| Crystal | Symmetry | Functional | Electron effective mass [m_0] |
|---|---|---|---|
| RbAgCdCl4 | P21/m | r²SCAN+rVV10 | 0.47 |